Computed values

Calculations on magnesium iron iridium arsenide (Mg₂FeIrAs₂) [P1̄, #2] with r2SCAN yield an energy above hull of 216 meV/atom, a cohesive energy of 3.86 eV/atom, a states at Fermi level of 0.43 per eV per atom, an unenhanced Sommerfeld coefficient of 6.12 mJ/(mol K²), a density of 7.38 g/cm³ and a formation energy with spin-orbit coupling of -0.361 eV/atom.

Calculations on the W-Mo-Cu-Al compound W₃MoCu₂Al₁₀ [P4/mmm, #123] (+0.5% equibiaxial strain in (001)) with PBEsol+DMFT yield an electronic heat capacity coefficient γ of 4.53 mJ/(mol K²).

With r2SCAN, we obtain for Cu₂Al₃(s) a volume change on forming from the elements of 2.93 %, a heat of formation of -93.10 kJ/mol, an energy above competing phases of -0.90 kJ/mol, a Young's modulus of 168.400 GPa, a bulk modulus of 117.7 GPa and a shear modulus of 66.8 GPa.

Calculations on Ti3Pd2Cu [Cmmm] with r2SCAN yield an energy above hull of 66 meV/atom, a cohesive energy of 4.75 eV/atom, a states at Fermi level of 0.77 per eV per atom, an unenhanced Sommerfeld coefficient of 10.98 mJ/(mol K²) and a density of 7.75 g/cm³.

With r2SCAN, we obtain for YSc3Mg4 [P4/mmm] an energy above hull of 12 meV/atom, a cohesive energy of 2.93 eV/atom, a states at Fermi level of 0.94 per eV per atom, an unenhanced Sommerfeld coefficient of 17.68 mJ/(mol K²) and a density of 2.73 g/cm³.

With r2SCAN, we obtain for the Mn-Cu-Au compound MnCu₄Au [Pmmm, #47] an energy above hull of 95 meV/atom, a cohesive energy of 3.73 eV/atom, a states at Fermi level of 0.33 per eV per atom, an unenhanced Sommerfeld coefficient of 4.62 mJ/(mol K²), a density of 10.68 g/cm³ and a formation energy with spin-orbit coupling of -0.025 eV/atom.

Calculations on hafnium tantalum carbide (HfTa₅C₆) [C2/m, #12] with r2SCAN yield an energy above hull of 0.0 meV/atom, a cohesive energy of 8.42 eV/atom, a states at Fermi level of 0.29 per eV per atom, an unenhanced Sommerfeld coefficient of 8.3 mJ/(mol K²), a density of 14.15 g/cm³ and a formation energy with spin-orbit coupling of -0.764 eV/atom.

Calculations on amorphous Ge₂₇As₂₀Te₅₃ with r²SCAN+rVV10 (remark: a learned potential made the glass) yield a vibrational entropy at 300 K of 5.41 k_B per atom and a zero-point energy of 22.2 meV/atom.